With r2SCAN with spin-orbit coupling, we obtain for CuCdAsSe4 (I-4) an overall share of the conduction edge's spins on one axis in r2SCAN of 50 % and a valley splitting of the valence edge in r2SCAN of 0.000 meV.